Crystal; Space group; Method; Result
RuCo2La8; C2/m, #12; r²SCAN; "principal component of the electric field gradient at the cobalt site -9.25 ×10²¹ V/m²; Co quadrupolar asymmetry parameter ηQ 0.36; unsigned quadrupole coupling constant (QCC) of Co 93.9 MHz; highest-frequency Co NQR line 19.9 MHz; principal component of the electric field gradient at the ruthenium site -3.76 ×10²¹ V/m²; Ru quadrupolar asymmetry parameter ηQ 0.83"
Fe2Sb; I4/mmm; r²SCAN; "principal component of the electric field gradient at the antimony site -9.75 ×10²¹ V/m²; Sb quadrupolar asymmetry parameter ηQ 0.00; unsigned quadrupole coupling constant (QCC) of Sb 128 MHz; highest-frequency Sb NQR line 38.4 MHz"
Sc2YLa; Cmmm, #65; r²SCAN; "principal component of the electric field gradient at the lanthanum site -3.57 ×10²¹ V/m²; La quadrupolar asymmetry parameter ηQ 0.52; unsigned quadrupole coupling constant (QCC) of La 17.8 MHz; highest-frequency La NQR line 3.71 MHz; principal component of the electric field gradient at the yttrium site -2.37 ×10²¹ V/m²; Y quadrupolar asymmetry parameter ηQ 0.87"
ordered GaTeI0.5Br0.5; Cm, #8; r²SCAN+rVV10; "principal component of the electric field gradient at the iodine site 65.4 ×10²¹ V/m²; I quadrupolar asymmetry parameter ηQ 0.12; unsigned quadrupole coupling constant (QCC) of I 1088 MHz; highest-frequency I NQR line 325 MHz; principal component of the electric field gradient at the bromine site 42.0 ×10²¹ V/m²; Br quadrupolar asymmetry parameter ηQ 0.05"
SrCuZnGe2; I-4m2; r²SCAN; "principal component of the electric field gradient at the germanium site 6.34 ×10²¹ V/m²; Ge quadrupolar asymmetry parameter ηQ 0.25; unsigned quadrupole coupling constant (QCC) of Ge 30.1 MHz; highest-frequency Ge NQR line 4.98 MHz"
CuPd6Fe5; Immm, #71; r²SCAN; "principal component of the electric field gradient at the copper site -1.14 ×10²¹ V/m²; Cu quadrupolar asymmetry parameter ηQ 0.80; unsigned quadrupole coupling constant (QCC) of Cu 6.07 MHz; highest-frequency Cu NQR line 3.34 MHz"
Pd4RhFe3; Pmma, #51; r²SCAN; "principal component of the electric field gradient at the rhodium site -3.67 ×10²¹ V/m²; Rh quadrupolar asymmetry parameter ηQ 0.48"
Al2CuIr2Ti2Mg; P-4m2, #115; r²SCAN; "principal component of the electric field gradient at the magnesium site 0.09 ×10²¹ V/m²; Mg quadrupolar asymmetry parameter ηQ 0.00; unsigned quadrupole coupling constant (QCC) of Mg 0.453 MHz; highest-frequency Mg NQR line 0.136 MHz; principal component of the electric field gradient at the titanium site -0.77 ×10²¹ V/m²; Ti quadrupolar asymmetry parameter ηQ 0.76"
TaTiO4; Cmmm, #65; r²SCAN+U; "principal component of the electric field gradient at the titanium site 5.17 ×10²¹ V/m²; Ti quadrupolar asymmetry parameter ηQ 0.93; unsigned quadrupole coupling constant (QCC) of Ti 30.9 MHz; highest-frequency Ti NQR line 6.01 MHz; principal component of the electric field gradient at the tantalum site 24.7 ×10²¹ V/m²; Ta quadrupolar asymmetry parameter ηQ 0.57"
Al3SrSi; I4mm, #107; r²SCAN; "principal component of the electric field gradient at the strontium site 0.33 ×10²¹ V/m²; Sr quadrupolar asymmetry parameter ηQ 0.00; unsigned quadrupole coupling constant (QCC) of Sr 2.45 MHz; highest-frequency Sr NQR line 0.408 MHz; principal component of the electric field gradient at the silicon site -0.01 ×10²¹ V/m²"
CaMgIr2Ga2; P-3m1; r²SCAN; "principal component of the electric field gradient at the calcium site -1.19 ×10²¹ V/m²; Ca quadrupolar asymmetry parameter ηQ 0.00; unsigned quadrupole coupling constant (QCC) of Ca 1.18 MHz; highest-frequency Ca NQR line 0.252 MHz; principal component of the electric field gradient at the magnesium site 1.66 ×10²¹ V/m²; Mg quadrupolar asymmetry parameter ηQ 0.00"
Ag2Pd3Se2; C2/m, #12; r²SCAN; "principal component of the electric field gradient at the silver site -1.75 ×10²¹ V/m²; Ag quadrupolar asymmetry parameter ηQ 0.74; principal component of the electric field gradient at the selenium site 9.50 ×10²¹ V/m²; Se quadrupolar asymmetry parameter ηQ 0.13"
PtCo2Cs2Se4; Fmmm, #69; r²SCAN+rVV10; "principal component of the electric field gradient at the cesium site -5.18 ×10²¹ V/m²; Cs quadrupolar asymmetry parameter ηQ 0.49; unsigned quadrupole coupling constant (QCC) of Cs 0.430 MHz; highest-frequency Cs NQR line 0.090 MHz; principal component of the electric field gradient at the cobalt site 11.2 ×10²¹ V/m²; Co quadrupolar asymmetry parameter ηQ 0.38"
Re2Gd2Si2B; C2/m, #12; r²SCAN; "principal component of the electric field gradient at the gadolinium site -2.32 ×10²¹ V/m²; Gd quadrupolar asymmetry parameter ηQ 0.74; unsigned quadrupole coupling constant (QCC) of Gd 71.2 MHz; highest-frequency Gd NQR line 38.7 MHz; principal component of the electric field gradient at the rhenium site -7.97 ×10²¹ V/m²; Re quadrupolar asymmetry parameter ηQ 0.06"
AuLa5Ge2; I4/mcm, #140; r²SCAN; "principal component of the electric field gradient at the germanium site -4.22 ×10²¹ V/m²; Ge quadrupolar asymmetry parameter ηQ 0.39; unsigned quadrupole coupling constant (QCC) of Ge 20.0 MHz; highest-frequency Ge NQR line 3.29 MHz"
MnZr3Sc3Te2; P-62m, #189; r²SCAN; "principal component of the electric field gradient at the scandium site -4.16 ×10²¹ V/m²; Sc quadrupolar asymmetry parameter ηQ 0.29; unsigned quadrupole coupling constant (QCC) of Sc 22.1 MHz; highest-frequency Sc NQR line 4.70 MHz; principal component of the electric field gradient at the zirconium site -3.10 ×10²¹ V/m²; Zr quadrupolar asymmetry parameter ηQ 0.60"